First-principles data

According to r2SCAN+U, scaled to measurement, CaGeMgO₄ (Pnma) (remark: relaxed in a mixed state, so perhaps too high) has an Eem(Mn²⁺) from r²SCAN+U of 2.03 eV.
At the r2SCAN+U, scaled to measurement level, Ca₂O₈Sn₃ (R-3m) shows an Eem(Mn²⁺) from r²SCAN+U of 1.98 eV.